Simulation summary

Task: estimate the r2SCAN meta-GGA result for BeCd₃S₄ [No. 215].
Answer: Pugh's ratio B/G 2.81, speed of longitudinal sound waves 4.74 km/s, transverse speed of sound 2.33 km/s, mean sound speed 2.62 km/s, Debye temperature (ΘD) 278 K and glass limit of κ_lat 0.66 W/(m·K)

Task: estimate the HSE06 hybrid DFT result for La2YNi2B2N3 [I4/mmm] (remark: doubtful: it includes the strain energy of another functional's geometry).
Answer: E_f -1.08 eV per atom